{"compound": "β-Ga2O3/β-AlInxGa1−xO3 (x = 0.5) grown on β-Ga2O3(001)", "method": "a dielectric-dependent hybrid with spin–orbit coupling", "electron barrier from the first layer into the second [eV]": 0.167, "calculated first layer's gap [eV]": 5.04, "calculated second layer's gap [eV]": 5.14}